Simulation summary

Compound & Symmetry & Case & Theory & Remark & Calculated band gap [eV] & lab value \\
\hline
NiP$_2$O$_7$ & R-3 & - & HSE06 & - & 2.62 & - \\
Ga$_4$ZnTi$_5$ & P4/mmm & - & r2SCAN & - & 0.00 & - \\
TeSe & Pmmn & - & HSE06 & - & 0.00 & Se0.5Te0.5 (alloy, P3121): optical gap = 0.75 eV (approximate, nominal composition, optical absorption) \\
Mn$_2$CoLi$_3$O$_6$ & C2 & - & HSE06 & - & 2.68 & - \\
wurtz-stannite Cu$_2$MgSiS$_4$ & - & - & AM05+U+SOC & - & 2.31 & band gap = 3.2 eV (orthorhombic) \\
Al$_2$Au$_7$Ag & I4/mmm & - & HSE06 & - & 0.00 & - \\
Al2AsBi & I-42d & - & r2SCAN & - & 1.16 & - \\
Ga$_2$Ti$_3$Hf & Pmc2$_1$ & - & r2SCAN & - & 0.00 & - \\
luzonite-type Ga$_3$InP$_4$ & - & - & GW (G₀W₀@r²SCAN) & - & 2.19 & - \\
CuRhIr$_2$ & I-4m2 & with the lattice vectors of Ir$_2$RhPt & r2SCAN & - & 0.00 & - \\
NbMnLi$_3$O$_6$ & C2 & - & HSE06 & - & 3.77 & - \\
In3YSb2Se6 & Cm & - & rMS-RPBEl & - & 1.06 & - \\
HgAg$_2$F$_5$ & C2/c & - & HSE06 & - & 0.00 & - \\
SrRuFeO6 & P312 & - & rev-vdW-DF2 & doubtful: the run may have ended in a false, metastable or unconverged electronic or spin state & 0.00 & - \\
CuAg$_8$F$_6$ & P-1 & - & HSE06 & - & 0.00 & - \\
Ag$_5$LaCl$_8$ & I-4 & - & HSE06 & - & 3.42 & - \\